Simulation summary

According to r²SCAN+rVV10 shifted to the HSE06 gap, Cl3INa [C2/m, #12] has a n_∞ of 2.48, an optical permittivity ε_opt of 6.16, a refractive index at 589 nm of 3.55, an optical anisotropy Δn in the long-wavelength limit of 1.300, an optical birefringence at 589 nm of 3.329 and a photon energy hν at the 1 per micron onset of direct absorption of 2.06 eV.
At the r²SCAN+rVV10 shifted to the HSE06 gap level, C14H19ClO [P21/m] shows a n_∞ of 1.70, an optical permittivity ε_opt of 2.89, a refractive index at 589 nm of 1.74, an optical anisotropy Δn in the long-wavelength limit of 0.283, an optical birefringence at 589 nm of 0.328 and an Abbe number (ν_d) of 27.
According to r²SCAN+rVV10 shifted to the HSE06 gap, RbCeCl5 [C2/c] has a n_∞ of 1.84, an optical permittivity ε_opt of 3.38, a refractive index at 589 nm of 1.93, an optical anisotropy Δn in the long-wavelength limit of 0.135, an optical birefringence at 589 nm of 0.172 and an Abbe number (ν_d) of 9.8.
According to r²SCAN shifted to the HSE06 gap+SOC, Ga2Po5 [I4/m, #87] has a n_∞ of 4.61, an optical permittivity ε_opt of 21.3, a refractive index at 589 nm of 3.50, an optical anisotropy Δn in the long-wavelength limit of 0.935, an optical birefringence at 589 nm of 0.707 and a photon energy hν at the 1 per micron onset of direct absorption of 0.70 eV.
At the r²SCAN shifted to the HSE06 gap level, NaBeZnAs2 [C2/m] shows a n_∞ of 3.25, an optical permittivity ε_opt of 10.6, a refractive index at 589 nm of 3.86, an optical anisotropy Δn in the long-wavelength limit of 0.291, an optical birefringence at 589 nm of 1.159 and a photon energy hν at the 1 per micron onset of direct absorption of 1.24 eV.
According to r²SCAN shifted to the HSE06 gap, CuNaO4Pt [Imma, #74] has a n_∞ of 2.45, an optical permittivity ε_opt of 5.98, a refractive index at 589 nm of 2.82, an optical anisotropy Δn in the long-wavelength limit of 0.034, an optical birefringence at 589 nm of 0.227 and a photon energy hν at the 1 per micron onset of direct absorption of 2.08 eV.
According to r²SCAN+rVV10 shifted to the HSE06 gap, AtBr3Eu2 [P6_3mc, #186] has a n_∞ of 1.87, an optical permittivity ε_opt of 3.49, a refractive index at 589 nm of 1.93, an optical anisotropy Δn in the long-wavelength limit of 0.077, an optical birefringence at 589 nm of 0.105 and an Abbe number (ν_d) of 16.
At the r²SCAN+rVV10 shifted to the HSE06 gap level, CaFe2O4-type BaDy2S4 shows a n_∞ of 2.35, an optical permittivity ε_opt of 5.52, a refractive index at 589 nm of 2.47, an optical anisotropy Δn in the long-wavelength limit of 0.049, an optical birefringence at 589 nm of 0.062 and a photon energy hν at the 1 per micron onset of direct absorption of 3.38 eV.
At the r²SCAN shifted to the HSE06 gap level, PdSnS [Pca21] shows a n_∞ of 4.64, an optical permittivity ε_opt of 21.5, a refractive index at 589 nm of 4.99, an optical anisotropy Δn in the long-wavelength limit of 0.160, an optical birefringence at 589 nm of 0.488 and a photon energy hν at the 1 per micron onset of direct absorption of 0.85 eV.
According to r²SCAN+rVV10 shifted to the HSE06 gap, CuPS4 [C2/c, #15] has a n_∞ of 2.56, an optical permittivity ε_opt of 6.57, a refractive index at 589 nm of 3.21, an optical anisotropy Δn in the long-wavelength limit of 0.706, an optical birefringence at 589 nm of 1.400 and a photon energy hν at the 1 per micron onset of direct absorption of 1.82 eV.
According to r²SCAN+rVV10 shifted to the HSE06 gap, C11H7ClFN3O [P-1] has a n_∞ of 1.81, an optical permittivity ε_opt of 3.29, a refractive index at 589 nm of 1.87, an optical anisotropy Δn in the long-wavelength limit of 0.553, an optical birefringence at 589 nm of 0.620 and an Abbe number (ν_d) of 21.
At the r²SCAN shifted to the HSE06 gap+SOC level, W3Te2Se4 [P3m1] shows a n_∞ of 3.57, an optical permittivity ε_opt of 12.7, a refractive index at 589 nm of 4.19, an optical anisotropy Δn in the long-wavelength limit of 0.793, an optical birefringence at 589 nm of 1.230 and a photon energy hν at the 1 per micron onset of direct absorption of 1.38 eV.
According to r²SCAN shifted to the HSE06 gap, NiO12Pu3Rb2 [R-3m, #166] has a n_∞ of 2.27, an optical permittivity ε_opt of 5.15, a refractive index at 589 nm of 2.56, an optical anisotropy Δn in the long-wavelength limit of 0.065, an optical birefringence at 589 nm of 0.339 and a photon energy hν at the 1 per micron onset of direct absorption of 2.19 eV.
At the r²SCAN+rVV10 shifted to the HSE06 gap level, C6H8CdN10O4 [C2/c] shows a n_∞ of 1.68, an optical permittivity ε_opt of 2.81, a refractive index at 589 nm of 1.70, an optical anisotropy Δn in the long-wavelength limit of 0.185, an optical birefringence at 589 nm of 0.195 and an Abbe number (ν_d) of 43.
At the r²SCAN shifted to the HSE06 gap level, PrBO3 [Pnma] shows a n_∞ of 1.84, an optical permittivity ε_opt of 3.39, a refractive index at 589 nm of 1.86, an optical anisotropy Δn in the long-wavelength limit of 0.071, an optical birefringence at 589 nm of 0.075 and an Abbe number (ν_d) of 56.
At the r²SCAN+rVV10 shifted to the HSE06 gap level, C18H13Br2Cl [C2] shows a n_∞ of 1.86, an optical permittivity ε_opt of 3.46, a refractive index at 589 nm of 1.93, an optical anisotropy Δn in the long-wavelength limit of 0.119, an optical birefringence at 589 nm of 0.142 and an Abbe number (ν_d) of 15.
At the r²SCAN shifted to the HSE06 gap level, KSCN [Pbcm] shows a n_∞ of 1.77, an optical permittivity ε_opt of 3.14, a refractive index at 589 nm of 1.81, an optical anisotropy Δn in the long-wavelength limit of 0.322, an optical birefringence at 589 nm of 0.358 and an Abbe number (ν_d) of 27. When it is measured, the refractive index is 1.66 (at 589 nm).
According to r²SCAN shifted to the HSE06 gap, CaNp2O8Zn [Cmmm, #65] has a n_∞ of 2.14, an optical permittivity ε_opt of 4.57, a refractive index at 589 nm of 2.21, an optical anisotropy Δn in the long-wavelength limit of 0.322, an optical birefringence at 589 nm of 0.368 and an Abbe number (ν_d) of 23.
According to r²SCAN+U shifted to the HSE06 gap, K2Mn3(SO4)3(OH)2·2H2O [Cmc2_1, #36] has a n_∞ of 1.59, an optical permittivity ε_opt of 2.54, a refractive index at 589 nm of 1.61, an optical anisotropy Δn in the long-wavelength limit of 0.009, an optical birefringence at 589 nm of 0.009 and an Abbe number (ν_d) of 70.
At the r²SCAN shifted to the HSE06 gap level, AcNaOSe [P4/nmm, #129] shows a n_∞ of 2.16, an optical permittivity ε_opt of 4.65, a refractive index at 589 nm of 2.25, an optical anisotropy Δn in the long-wavelength limit of 0.055, an optical birefringence at 589 nm of 0.069 and an Abbe number (ν_d) of 16.
At the r²SCAN shifted to the HSE06 gap level, NaO6Si2Y [C2/c, #15] shows a n_∞ of 1.65, an optical permittivity ε_opt of 2.74, a refractive index at 589 nm of 1.67, an optical anisotropy Δn in the long-wavelength limit of 0.014, an optical birefringence at 589 nm of 0.015 and an Abbe number (ν_d) of 67.
At the r²SCAN+rVV10 shifted to the HSE06 gap level, Ba3P4Sb2Sr3 [P-62m, #189] shows a n_∞ of 2.80, an optical permittivity ε_opt of 7.85, a refractive index at 589 nm of 4.07, an optical anisotropy Δn in the long-wavelength limit of 0.755, an optical birefringence at 589 nm of 2.742 and a photon energy hν at the 1 per micron onset of direct absorption of 1.66 eV.
According to r²SCAN+rVV10 shifted to the HSE06 gap, Pb3Se2Br2 [C2/m] has a n_∞ of 2.91, an optical permittivity ε_opt of 8.47, a refractive index at 589 nm of 3.45, an optical anisotropy Δn in the long-wavelength limit of 0.377, an optical birefringence at 589 nm of 0.774 and a photon energy hν at the 1 per micron onset of direct absorption of 1.87 eV.
At the r²SCAN+rVV10 shifted to the HSE06 gap level, C14H8Cl2N2O4 [P-1, #2] shows a n_∞ of 1.96, an optical permittivity ε_opt of 3.83, a refractive index at 589 nm of 2.14, an optical anisotropy Δn in the long-wavelength limit of 0.541, an optical birefringence at 589 nm of 0.645 and a photon energy hν at the 1 per micron onset of direct absorption of 2.31 eV.
At the r²SCAN+U shifted to the HSE06 gap level, CrGeLaO5 [Pbam, #55] shows a n_∞ of 1.99, an optical permittivity ε_opt of 3.97, a refractive index at 589 nm of 2.03, an optical anisotropy Δn in the long-wavelength limit of 0.055, an optical birefringence at 589 nm of 0.060 and an Abbe number (ν_d) of 41.
At the r²SCAN+rVV10 shifted to the HSE06 gap level, ordered Ba0.5Ca0.5Te [P6_3/mmc, #194] shows a n_∞ of 2.40, an optical permittivity ε_opt of 5.76, a refractive index at 589 nm of 2.60, an optical anisotropy Δn in the long-wavelength limit of 0.086, an optical birefringence at 589 nm of 0.157 and a photon energy hν at the 1 per micron onset of direct absorption of 2.86 eV.
At the r²SCAN shifted to the HSE06 gap level, FO4PmS [Pnma, #62] shows a n_∞ of 1.62, an optical permittivity ε_opt of 2.63, a refractive index at 589 nm of 1.64, an optical anisotropy Δn in the long-wavelength limit of 0.032, an optical birefringence at 589 nm of 0.033 and an Abbe number (ν_d) of 72.
According to r²SCAN+rVV10 shifted to the HSE06 gap, Ba2CaS3 [Immm, #71] has a n_∞ of 2.12, an optical permittivity ε_opt of 4.50, a refractive index at 589 nm of 2.22, an optical anisotropy Δn in the long-wavelength limit of 0.009, an optical birefringence at 589 nm of 0.013 and an Abbe number (ν_d) of 15.
At the r²SCAN+rVV10 shifted to the HSE06 gap level, C6H2Br2ClF [P21/c] shows a n_∞ of 1.85, an optical permittivity ε_opt of 3.44, a refractive index at 589 nm of 1.90, an optical anisotropy Δn in the long-wavelength limit of 0.359, an optical birefringence at 589 nm of 0.399 and an Abbe number (ν_d) of 24.
At the r²SCAN shifted to the HSE06 gap level, marcasite-type iron diphosphide shows a n_∞ of 3.79, an optical permittivity ε_opt of 14.4, a refractive index at 589 nm of 4.39, an optical anisotropy Δn in the long-wavelength limit of 0.209, an optical birefringence at 589 nm of 0.716 and a photon energy hν at the 1 per micron onset of direct absorption of 2.06 eV.
According to r²SCAN shifted to the HSE06 gap, Ba3O11Sc2Zn5 [F-43m, #216] has a n_∞ of 1.95, an optical permittivity ε_opt of 3.79, a refractive index at 589 nm of 1.99, an Abbe number (ν_d) of 33, a photon energy hν at the 1 per micron onset of direct absorption of 4.17 eV and a theoretical onset energy in excess of the band gap E_g of 0.01 eV.
At the r²SCAN shifted to the HSE06 gap level, bismuth scandate [Pnma, #62] shows a n_∞ of 2.38, an optical permittivity ε_opt of 5.64, a refractive index at 589 nm of 2.47, an optical anisotropy Δn in the long-wavelength limit of 0.050, an optical birefringence at 589 nm of 0.054 and an Abbe number (ν_d) of 21.